Simulation summary

Ca<sub>2</sub>TiO<sub>4</sub> (No. 62)
functional: r2SCAN
band gap energy E<sub>g</sub> at room temperature (r2SCAN): 4.08 eV